PET-OMAD-S+D3(BJ) (machine-learned potential) run on monoclinic InAl₄As₂Sb₃ [Cm], uniaxial strain ε = +2% along [010] finished: strain energy = 2.332 meV per atom, uniaxial normal stress (compression negative) = 1.418 GPa
r²SCAN run on monoclinic Y₄AlCl₅ (010) surface [C2/m], film thickness 5.6 Å finished: specific surface energy = 0.72 J m⁻²
r²SCAN run on monoclinic Pd₇In₃ [C2/m] (remark: metallic, and in good metals electrons carry most of the heat) finished: K/G = 3.11, longitudinal sound velocity vL = 4.43 km/s, sound velocity vT (shear mode) = 2.10 km/s, average sound speed v_avg = 2.36 km/s, θD = 278 K, κ_min = 0.75 W/(m K)
HSE run on Ti2V2C3 [R3m] finished: calculated Eg = 0.00 eV
r2SCAN+rVV10 run on SrLaCuSe2S [Cmcm] finished: second-order elastic constant C44 = 13.9 GPa, second-order elastic constant C55 = 33.8 GPa, second-order elastic constant C66 = 39.8 GPa
GGA-PBEsol run on cubic CeSn [Pm3̄m] finished: magnetic moment per atom = 0.64 Bohr magnetons per atom
r2SCAN+U run on SrAg2NiF6 [P21/c], (010) surface, ending in F over F and AgF, from the bulk band edges finished: E_vac − E_VBM = 6.32 eV
r²SCAN run on half-Heusler NbCoGe, temp. 300 K finished: frequency ω at which the normalized cumulative κL reaches 50% = 136 cm^-1, frequency ω at which the normalized cumulative κL reaches 90% = 219 cm^-1
r2SCAN+rVV10 shifted to the HSE06 gap run on chalcopyrite MgSnSb₂ finished: n∞ = 3.42, high-frequency dielectric constant ε∞ = 11.7, refractive index at a wavelength of 589 nm = 3.66, optical birefringence (λ → ∞) = 0.049, optical anisotropy Δn (589 nm) = 0.300, direct absorption onset at α = 1 μm⁻¹ = 1.14 eV
r2SCAN+SOC run on A15 Nb₃Si, Pb_Si center, sublattice concentration 1/16 finished: DOS within ~0.4 eV of EF = 0.985 states/eV per atom
r²SCAN run on orthorhombic Ca₂Pd₃P₃ [Immm] finished: reflectivity at 450 nm = 39 %, reflectivity at 550 nm = 37 %, reflectivity at 633 nm = 43 %, reflectivity at 650 nm = 43 %
r²SCAN run on monoclinic MgVN₂ [P2/c] finished: formation enthalpy = -1.18 eV/atom
r²SCAN run on orthorhombic Ce₃Ir₂Cu₂Si₄ [Immm] finished: density of states at the Fermi energy = 0.74 per eV per atom
r2SCAN+rVV10 run on SiPI [Pca21] finished: modulus of the iodine nuclear quadrupole coupling e²Qq/h = 1225 MHz, highest pure quadrupole resonance frequency of iodine = 367 MHz
r²SCAN run on L21 Pd₂MnSn finished: dominant Raman mode frequency = 103 cm^-1
r²SCAN run on GeSe2 [Fdd2] (remark: signs depend on the cell's orientation) finished: second-harmonic generation coefficient d31 = -42.9 pm/V, second-harmonic generation coefficient d32 = 15.6 pm/V, second-harmonic generation coefficient d33 = -13.5 pm/V
HSE run on tetragonal LaFe₂C₂ [I4/mmm], (001) biaxial strain, ε = +1.5% finished: wavenumber of the lowest-lying optical phonon at the Brillouin zone centre (negative if imaginary) = 107.0 cm^-1
r2SCAN+rVV10 run on monoclinic BaCaSb₄ (001) surface [Pm], terminated by half a plane of Ba over Sb finished: workfunction = 1.70 eV
HSE06 + spin-orbit coupling run on triclinic RbSbBrF₃ [P1̄], electron transport finished: Seebeck coefficient α for a doping density of 1e+18/cm³ at 600 K = -599 μV/K, Seebeck coefficient α for a doping density of 1e+19/cm³ at 600 K = -402 μV/K, Seebeck coefficient α for a doping density of 1e+20/cm³ at 600 K = -215 μV/K, Seebeck coefficient α for a doping density of 1e+21/cm³ at 600 K = -77 μV/K
r2SCAN with HSE06 band edges run on monoclinic Cu₁₀Te₄S₁₃ [Cm], Ni_Cu center, 2a site (0, 0, 0), most favorable growth conditions for the defect (remark: further charges may be stable) finished: E_form at the VBM (q = 0) = 0.93 eV, E_form at the VBM (q = -1) = 1.86 eV
r2SCAN+rVV10 run on monoclinic Cs₂U₂NpSe₆ [C2/m] finished: μ_U = 2.38 μ_B, μ_Np = 3.68 μ_B
HSE run on HfMoNiSi2 [I-4m2], on the lattice of HfCoNiSi2 finished: calculated Eg = 0.00 eV
HSE06 + spin-orbit coupling run on monoclinic Ag₄P₂S₇ [C2/c], electron transport finished: Seebeck coefficient α for a doping density of 1e+18/cm³ at 600 K = -599 μV/K, Seebeck coefficient α for a doping density of 1e+19/cm³ at 600 K = -401 μV/K, Seebeck coefficient α for a doping density of 1e+20/cm³ at 600 K = -212 μV/K
r2SCAN+U run on tetragonal ZnNiMnO₄ [P4₁22] finished: electron effective mass = 1.80 m_0